{"compound": "orthorhombic CdSnMg2O4", "space_group": "Pmm2", "method": "MACE-MPA-0 (machine-learned potential)", "volume of the unit cell [Å³]": 143.1, "number of formula units Z": 1}
{"compound": "rhombohedral Os3Te8", "space_group": "R-3", "method": "DFT (r2SCAN)", "volume of the unit cell (hexagonal axes) [Å³]": 826.0, "number of formula units Z": 3}